First-principles data

DFT (LDA) gives SrAuSb (P63/mmc) a conventional cell volume (6 atoms) of 158.4 Å³ and a volume per atom of 26.40 Å³.
vdW-DF2 predicts that AlGa3S6 (Cm) has a conventional cell volume of 526.3 Å³ and a number of formula units Z of 2.
r²SCAN+U gives Mn2V2O7 (P21/c) a conventional cell volume of 279.2 Å³ and a number of atoms in the cell of 22.
r²SCAN+rVV10 predicts that BiMoI4Br2 (C2) has a conventional cell volume (32 atoms) of 1595 Å³ and a volume per atom of 49.83 Å³.
r²SCAN+rVV10 gives Mg2GeTe4 (Pnma) a conventional cell volume (28 atoms) of 847.3 Å³ and a volume per atom of 30.26 Å³.
r²SCAN+U gives Y2FeSnO7 (Imma) a conventional cell volume of 532.8 Å³ and a number of formula units Z of 4.
DFT-PBE predicts that W2NbGeSi5 (I4mm) has a conventional cell volume of 258.7 Å³ and a number of formula units Z of 2.
DFT-r2SCAN predicts that Zr2N2Te (Immm) has a conventional cell volume of 196.6 Å³ and a number of atoms in the cell of 10.